First-principles data

vdW-DF-cx predicts that tetragonal Ge2Sn in I-4m2 has a volume of the conventional unit cell of 331.7 Å³ and a number of formula units Z of 4.

r2SCAN+rVV10 predicts that monoclinic Cs3PCl6 in P21/c has a volume of the conventional unit cell (Z = 2) of 682.2 Å³.

PBEsol gives tetragonal ZnLiKS2 in I-4m2 a volume of the conventional unit cell of 198.2 Å³ and a number of formula units Z of 2.

r²SCAN predicts that tetragonal Cu3Pd4Cr in P4/mmm has a volume of the conventional unit cell of 108.6 Å³ and a number of formula units Z of 1.

r²SCAN predicts that cubic Pu2La2O7 in Fd-3m has a volume of the conventional unit cell (Z = 8) of 1381 Å³ and a volume per atom of 15.69 Å³.

PBE predicts that YBCO (Ba2YCu3O7) has a volume of the conventional unit cell (Z = 1) of 176.9 Å³ and a volume per atom of 13.61 Å³.

r2SCAN+rVV10 gives trigonal Zn5Te4Se in P3m1 a volume of the conventional unit cell of 539.6 Å³, a number of formula units Z of 2 and a volume per atom of 26.98 Å³.

PBEsol predicts that tetragonal NbAg2LiSe4 in P-42m has a volume of the conventional unit cell (8 atoms) of 227.4 Å³.

AM05 predicts that monoclinic BiYTl2S4 in P2/m has a volume of the conventional unit cell (Z = 1) of 211.1 Å³.

BEEF-vdW gives MoRu3Al2 in Cmmm a volume of the conventional unit cell of 169.6 Å³ and a number of atoms in the cell of 12.

r²SCAN predicts that hexagonal Ru3Mo in P63/mmc has a volume of the conventional unit cell of 111.8 Å³ and a number of atoms in the cell of 8.

r²SCAN gives Zr2Ru5B2Sb in P4/mbm a volume of the conventional unit cell (20 atoms) of 278.0 Å³.

PBEsol gives tetragonal ordered BaHf0.5Zr0.5O3 in P4/mmm a volume of the conventional unit cell of 145.4 Å³ and a number of atoms in the cell of 10.

PET-OMat-S (machine-learned potential) gives cubic AlFe2Mo in Fm-3m (remark: not the ground state) a volume of the conventional unit cell of 199.5 Å³ and a number of formula units Z of 4.

r²SCAN gives Sc2SnTe in P-6m2 a volume of the conventional unit cell (Z = 1) of 105.1 Å³.

PBEsol predicts that triclinic ordered Sr2Mg0.5Zn0.5AlIn2 in P1 has a volume of the conventional unit cell of 323.9 Å³, a number of atoms in the cell of 12 and a volume per atom of 26.99 Å³.

PBEsol predicts that monoclinic CuNaO2 in C2/m has a volume of the conventional unit cell (Z = 2) of 92.29 Å³ and a volume per atom of 11.54 Å³.

PBEsol predicts that tetragonal PdMo2Hf3 in P4/mmm has a volume of the conventional unit cell (6 atoms) of 106.1 Å³.

r²SCAN gives rhombohedral Sn2MgPb2S5 in R-3m a volume of the conventional unit cell (hexagonal axes) of 722.3 Å³, a number of atoms in the cell of 30 and a volume per atom of 24.08 Å³.

HSE06 predicts that cubic AgGaY2 in Fm-3m has a volume of the conventional unit cell (16 atoms) of 378.9 Å³.

rev-vdW-DF2 predicts that tetragonal NH4In2I3 in P-42m has a volume of the conventional unit cell of 224.8 Å³, a number of formula units Z of 1 and a volume per atom of 22.48 Å³.

r²SCAN predicts that CaCu2Si2 in I4/mmm has a volume of the conventional unit cell (10 atoms) of 160.5 Å³.

HSE06 gives D022 NbAl3 in I4/mmm a volume of the conventional unit cell of 125.8 Å³, a number of formula units Z of 2 and a volume per atom of 15.72 Å³.

r2SCAN+SOC predicts that hexagonal Au2Ba in P6/mmm has a volume of the conventional unit cell of 84.56 Å³ and a number of atoms in the cell of 3.

r²SCAN gives monoclinic LiRbSi2O5 in Cc a volume of the conventional unit cell of 615.2 Å³, a number of atoms in the cell of 36 and a volume per atom of 17.09 Å³.

PET-OMat-S (machine-learned potential) predicts that trigonal TiHfN2 in P-3m1 has a volume of the conventional unit cell of 44.60 Å³ and a number of formula units Z of 1.

r2SCAN0 predicts that cubic BaSnO3 in Pm-3m has a volume of the conventional unit cell (5 atoms) of 69.17 Å³.

PBEsol gives cubic Ir3Cr in Pm-3m a volume of the conventional unit cell of 53.97 Å³, a number of formula units Z of 1 and a volume per atom of 13.49 Å³.

PBE gives trigonal Au3CsO2 in P-3m1 a volume of the conventional unit cell of 173.5 Å³, a number of atoms in the cell of 6 and a volume per atom of 28.92 Å³.

PBEsol gives tetragonal Pd2CaAs2 in I4/mmm a volume of the conventional unit cell of 186.3 Å³ and a number of formula units Z of 2.

r²SCAN gives rhombohedral Sc2S3O12 in R-3c a volume of the conventional unit cell (hexagonal axes) of 1515 Å³ and a number of atoms in the cell of 102.

r²SCAN gives rhombohedral Hf2C in R-3m a volume of the conventional unit cell (hexagonal axes, 9 atoms) of 146.5 Å³.